Calculated properties

## Hf12CaLi3N16 (space group Im-3m)
DFT (r2SCAN) results
least plasma energy over polarisations: 5.52 eV
ratio of the second-greatest to the greatest of the three principal plasma energies: 1
share of sunlight that a flat surface absorbs: 43 %
transmittance of daylight through a film 10 nm thick: 84 %
plasmonic quality −ε1/ε2 at 633 nm: 0.00
reflectance at 633 nm: 13 %